We ran DFT-r2SCAN on SmNi2Sb2 (#129) and found that its bare intraband plasma frequency ħω_p is 3.92 eV, its lowest of the three principal unscreened plasma energies is 3.49 eV, its first (lowest) plasmon energy is 15.61 eV, its percentage of solar radiation absorbed by an opaque slab is 44 %, its light transmittance τv of a 10 nm layer is 26 % and its energy width ΔE of the hyperbolic window is 0.00 eV.
When antiperovskite Ni3CdN is calculated with DFT-r2SCAN, the bare intraband plasma frequency ħω_p is 3.54 eV, the first (lowest) plasmon energy is 11.01 eV, the percentage of solar radiation absorbed by an opaque slab is 53 %, the light transmittance τv of a 10 nm layer is 41 % and the avg. Im ε_inter for λ from 800 to 2500 nm is 19.
When BaLaPt2Sb2 (#164) is calculated with r2SCAN+rVV10, the bare intraband plasma frequency ħω_p is 3.34 eV, the lowest of the three principal unscreened plasma energies is 0.48 eV, the first (lowest) plasmon energy is 11.76 eV, the percentage of solar radiation absorbed by an opaque slab is 54 %, the light transmittance τv of a 10 nm layer is 49 % and the energy width ΔE of the hyperbolic window is 0.23 eV.
When La2Cu3Zn (#69) is calculated with DFT-r2SCAN, the bare intraband plasma frequency ħω_p is 4.61 eV, the lowest of the three principal unscreened plasma energies is 3.99 eV, the first (lowest) plasmon energy is 11.84 eV, the Q_LSP (−ε′/ε″) at 633 nm is 1.8, the percentage of solar radiation absorbed by an opaque slab is 29 % and the light transmittance τv of a 10 nm layer is 47 %.
We ran DFT-r2SCAN on ordered Ta0.5Nb2.5Sn (#115) and found that its bare intraband plasma frequency ħω_p is 3.39 eV, its percentage of solar radiation absorbed by an opaque slab is 40 %, its light transmittance τv of a 10 nm layer is 19 % and its avg. Im ε_inter for λ from 800 to 2500 nm is 43.
When La2Pt4Zn3Al (#115) is calculated with DFT-r2SCAN, the bare intraband plasma frequency ħω_p is 4.23 eV, the lowest of the three principal unscreened plasma energies is 3.51 eV, the first (lowest) plasmon energy is 12.10 eV, the Q_LSP (−ε′/ε″) at 633 nm is 0.49, the percentage of solar radiation absorbed by an opaque slab is 37 % and the light transmittance τv of a 10 nm layer is 36 %.
When La2Ni4GaSi (#164) is calculated with DFT-r2SCAN, the bare intraband plasma frequency ħω_p is 4.50 eV, the lowest of the three principal unscreened plasma energies is 2.91 eV, the first (lowest) plasmon energy is 12.76 eV, the Q_LSP (−ε′/ε″) at 633 nm is 0.27, the percentage of solar radiation absorbed by an opaque slab is 41 % and the light transmittance τv of a 10 nm layer is 32 %.
When Mg14HfZn (#187) is calculated with DFT-r2SCAN, the bare intraband plasma frequency ħω_p is 4.04 eV, the lowest of the three principal unscreened plasma energies is 3.19 eV, the first (lowest) plasmon energy is 11.35 eV, the Q_LSP (−ε′/ε″) at 633 nm is 1.3, the percentage of solar radiation absorbed by an opaque slab is 19 % and the light transmittance τv of a 10 nm layer is 21 %.